Formula & Space group & Theory & Result \\
\hline
Ag7Au2Cu & Pm & HSE06 & unit cell volume (Z = 1) 171.3 Å³ \\
LiCuIn2Te3Se & Cm, No. 8 & PBEsol & unit cell volume (Z = 2) 466.8 Å³ \\
Ge2S3Se & P1, No. 1 & PBEsol & unit cell volume 146.3 Å³; number of formula units Z 1; volume per atom 24.39 Å³ \\
Mo3SnTe8 & Pm, No. 6 & PBE+D3(BJ) & unit cell volume 304.0 Å³; number of formula units Z 1 \\
BaCdBiF & P4/nmm, No. 129 & r2SCAN+D3(BJ) & unit cell volume (Z = 2) 210.9 Å³ \\
RbAsH4 & C2, No. 5 & r2SCAN & unit cell volume 212.0 Å³; number of formula units Z 2; volume per atom 17.67 Å³ \\
BaAgSeBr & R-3m, No. 166 & r2SCAN+rVV10 & unit cell volume (hexagonal axes, Z = 6) 748.1 Å³ \\
Al4GaAs2Sb3 & Cm, No. 8 & PBEsol & unit cell volume 530.7 Å³; number of formula units Z 2 \\